Computed values

PbSnTe2 (P4/mmm) by r²SCAN+rVV10 => effective mass of holes in the a–b plane 0.039 m_e, hole mass parallel to the c-axis 0.038 m_e; vs experiment: Pb0.50Sn0.50Te (alloy): hole mass = 0.385 m_e (4.5e+20 carriers per cm³, 77 K, electric susceptibility mass, p-type, infrared reflectivity); Pb0.50Sn0.50Te (alloy, NaCl type, Fm-3m): hole mass = 0.385 m_e (4.5e+20 carriers per cm³, 77 K, susceptibility mass, p-type, Drude fit, infrared reflectivity)
aluminium arsenide (AlAs), migration of the Sn_Al–V_Al pair, zinc-blende, charge state -2 by DFT-r2SCAN (remark: this method missed its lab check) => energy barrier for migration in three dimensions 1.97 eV